DFT results

- indium gallium zinc oxide (ZnInGaO4) (R3m), cobalt-for-indium substitution (CoIn), in the growth limit that most favours this defect: r2SCAN with HSE06 band edges energy of defect formation with the Fermi level at the gap centre 1.13 eV
- Cu2HgSiTeS3 (Cm), sulfur antisite on the tellurium site (STe), in the growth limit that most favours this defect: r2SCAN with HSE06 band edges (remark: Its formation energy is below zero at every Fermi level, so either the crystal takes up this defect in bulk, or a competing phase that would limit it isn't listed) energy of defect formation with the Fermi level at the gap centre -0.16 eV
- AgAuTeSe3 (P21/m), arsenic-for-selenium substitution (AsSe), Wyckoff site 2e at 0.4, 0.25, 0.35, growth conditions giving the lowest defect formation energy: r2SCAN+rVV10 with HSE06 band edges energy of defect formation with the Fermi level at the gap centre 0.73 eV
- Sr2MgH6 (P-3m1), lithium-for-strontium substitution (LiSr), Δμ from equilibrium with the host's decomposition products: r2SCAN with HSE06 band edges energy of defect formation with the Fermi level at the gap centre 1.62 eV
- ordered BeSn0.5Si0.5As2 (I-4), oxygen-for-arsenic substitution (OAs), in the growth limit that most favours this defect: r2SCAN with HSE06 band edges energy of defect formation with the Fermi level at the gap centre 3.34 eV
- Cu2CdSiTe2S2 (Fmm2), fluorine-for-tellurium substitution (FTe), in the growth limit that most favours this defect: r2SCAN with HSE06 band edges energy of defect formation with the Fermi level at the gap centre 1.26 eV
- KZn2(BO3)Cl2 (R32), aluminum-for-zinc substitution (AlZn), in the growth limit that most favours this defect: r2SCAN with HSE06 band edges (remark: further charges may be stable) energy of defect formation with the Fermi level at the gap centre 0.39 eV
- copper zinc silicon sulfide (Cu2ZnSiS4) (Pmn21), silicon antisite on the zinc site (SiZn), in the growth limit that most favours this defect: r2SCAN with HSE06 band edges energy of defect formation with the Fermi level at the gap centre 2.18 eV
- Ba3Al(BO3)3 (R-3), boron antisite on the aluminum site (BAl), 3a site (0, 0, 0), most favorable growth conditions for the defect: r2SCAN with HSE06 band edges (remark: further charges may be stable) energy of defect formation with the Fermi level at the gap centre 2.69 eV
- ordered Hf0.5Zr0.5O2 (P21), fluorine-for-oxygen substitution (FO), 2a site (0.43, 0.14, 0.37), most favorable growth conditions for the defect: r2SCAN with HSE06 band edges energy of defect formation with the Fermi level at the gap centre -1.42 eV
- half-Heusler titanium cobalt antimonide, cobalt vacancy (VCo), in the growth limit that most favours this defect: r2SCAN with HSE06 band edges energy of defect formation with the Fermi level at the gap centre 0.82 eV
- Ba2AgSi3 (Fddd), interstitial H, in the growth that favours it most: r2SCAN with HSE06 band edges energy of defect formation with the Fermi level at the gap centre 0.62 eV
- scandium tantalate (ScTaO4) (Pnc2), hydrogen interstitial (H_i), in the growth limit that most favours this defect: r2SCAN with HSE06 band edges (remark: further charges may be stable) energy of defect formation with the Fermi level at the gap centre 0.28 eV
- ordered PbZr0.8Ti0.2O3 (Cm), bismuth-for-lead substitution (BiPb), 2a site (-0.0, 0, 0.41), most favorable growth conditions for the defect: r2SCAN with HSE06 band edges energy of defect formation with the Fermi level at the gap centre -0.15 eV
- MgCd2S3 (Imm2), cadmium antisite on the sulfur site (CdS), 2b lattice site, (x, y, z) = (0, 0.5, 0.27), growth limit where this defect forms most easily: r2SCAN with HSE06 band edges energy of defect formation with the Fermi level at the gap centre 2.06 eV
- wurtz-kesterite Li2ZnSnSe4, nitrogen-for-selenium substitution (NSe), 2a site (0.12, 0.18, 0.5), most favorable growth conditions for the defect: r2SCAN with HSE06 band edges (remark: further charges may be stable) energy of defect formation with the Fermi level at the gap centre 2.96 eV